First-principles data

- BaAl2H8 (space group R-3m): r2SCAN E$_b$ (hydrogenic donor) 123.06 meV, orbit radius of a donor electron in the hydrogenic model 6.6 Å, total (electronic + ionic) dielectric constant ε$_0$ for screening of a point charge 9.1